Calculated properties

1. NiSnS (P213, no. 198): DFT-r2SCAN absorption cross section per unit volume of a small sphere in water from 400 to 700 nm 11 μm²/μm³, absorption cross section per unit volume of a small sphere in water from 700 to 1350 nm 3.3 μm²/μm³